{"formula": "tetragonal Al₄RuSc₅", "sg": "P4/mmm, #123", "xc": "DFT-r2SCAN", "unit cell volume (10 atoms) [Å³]": 185.8, "volume per atom [Å³]": 18.58}